With r2SCAN+rVV10, we obtain for P4/nmm TaMoN(001) on P63/mmc MoS2(0001) a shortest distance across the interface of 2.65 Å and an interface dipole barrier of -1.75 eV.